Within r2SCAN, PaRuB4 (Cmmm) is found to have a ħω_p (intraband, unscreened) of 3.07 eV, a smallest principal value of unscreened ħω_p of 1.88 eV, a lowest bulk plasmon energy of 20.16 eV, a fraction of incident sunlight absorbed by an opaque specimen of 48 %, a VLT (10 nm film) of 27 % and a spectral width of the indefinite-permittivity range of 0.00 eV.
Within HSEsol, of the electrons alone, at long wavelengths, La2YTa2NbO12 (C2/c) is found to have a refractive index of 2.051 and a Δn of 0.107.
Within r2SCAN with HSE06 band edges, F on O's site in TeO2 (Fdd2) (in the growth that favours it most) (remark: further charges may be stable) is found to have an energy of formation for net charge +1 with the electron chemical potential at the VBM of -1.64 eV, an energy of formation for net charge 0 with the electron chemical potential at the VBM of 1.25 eV and an energy of formation for net charge -1 with the electron chemical potential at the VBM of 3.98 eV.
Ba2Ag2Al (#15) was studied in r2SCAN, where its ħω_p equals 2.38 eV, its root-mean-square Fermi velocity equals 3.32 ×10⁵ m/s, its interconnect figure of merit ρλ equals 30.9 ×10⁻¹⁶ Ω m², its lowest plasma frequency ωp equals 2.17 eV, its maximum plasma energy ħω_p equals 2.63 eV and its ρλ along the most favorable axis equals 26.4 ×10⁻¹⁶ Ω m².
La2MnAlS6 (#14) was studied in r2SCAN, where its ΔEf equals -1.79 eV/atom.
Within r2SCAN, TiPtAl (#194) (remark: metallic, and in good metals electrons carry most of the heat) is found to have a ratio of bulk modulus to shear modulus of 3.01, a longitudinal wave velocity of 5.00 km s⁻¹, a vt of 2.40 km s⁻¹, a mean sound speed of 2.70 km s⁻¹, a Debye temperature of 324 K and a κph,min of 0.88 W m-1 K-1.
Within r2SCAN, Ti2Ta2Mo3 (#12) is found to have a Mo–Mo nearest-neighbor distance of 2.70 Å, a closest Ti–Mo contact distance of 2.70 Å and a closest Ta–Mo contact distance of 2.75 Å.
Within r2SCAN, CsMgAs (C2/m) is found to have a calculated density of 3.711 g/cm^3, a nearest-neighbor distance averaged over all atoms of 3.024 Å, a lattice constant a of 19.68 Å, a lattice parameter b of 4.573 Å, a c lattice constant of 4.616 Å and a cell angle beta (conventional cell) of 90.09 °.
Within r2SCAN, YMn4B (#191) is found to have a principal EFG component Vzz at the B site of -0.40 ×10²¹ V/m², an asymmetry parameter η of the B EFG tensor of 0.00, an absolute value of eQV_zz/h at the boron nucleus of 0.391 MHz and a highest B NQR frequency of 0.195 MHz.
Within HSE06, KNa2P (#59) is found to have a theoretical min. direct gap of 0.887 eV.
Within r2SCAN+U, CaMnB2O5 (#14) is found to have a maximum atomic magnetic moment μ_max of 4.25 μB, a net magnetization of 0.00 T and an energy gain of the FM state over the most stable alternative spin configuration of -21 meV per magnetic atom.
MnGeS4 (C2/m) was studied in r2SCAN+rVV10 (remark: without LO-TO splitting), where its highest-frequency Γ mode without LO–TO splitting equals 386 cm-1.